Simulation summary

1. 1T-NbS<sub>2</sub>: rev-vdW-DF2 mean density of states in a window of roughly ±0.2 eV centred on E<sub>F</sub> 0.576 states/eV per atom, avg. Fermi velocity v<sub>F</sub> 4.588 10⁵ m/s